Formula, Space group, System, Functional, Remark, Result
tetragonal SrAu2S2, "I41/amd, #141", hole trapped by its own lattice distortion, r2SCAN+rVV10, no self-trapped carrier was found, self-trapping energy 0.00 eV
cubic Ba2AlNbO6, "Fm-3m, #225", hole trapped by its own lattice distortion, r²SCAN, -, self-trapping energy 0.30 eV; energy level above the valence band maximum 1.18 eV; strain energy of the distorted lattice 0.88 eV; hopping energy barrier E_hop 0.11 eV
half-Heusler TbPtSb, -, hole trapped by its own lattice distortion, r²SCAN, no self-trapped carrier was found, self-trapping energy 0.00 eV
tetragonal ZrP2S6, "P42/m, #84", excess electron self-trapped as a small polaron, r²SCAN, no self-trapped carrier was found, self-trapping energy 0.00 eV
Ba(NO3)Cl, Pnma, self-trapped hole, r²SCAN, -, self-trapping energy 1.19 eV; energy level above the valence band maximum 2.82 eV; strain energy of the distorted lattice 1.63 eV; hopping energy barrier E_hop 0.22 eV
AgZnInTe3, Cm, self-trapped hole, r2SCAN+rVV10, no self-trapped carrier was found, self-trapping energy 0.00 eV
triclinic Sr4Hf3SnO12, "P-1, #2", hole trapped by its own lattice distortion, r²SCAN, -, self-trapping energy 0.52 eV; energy level above the valence band maximum 1.52 eV; strain energy of the distorted lattice 1.00 eV; hopping energy barrier E_hop 0.16 eV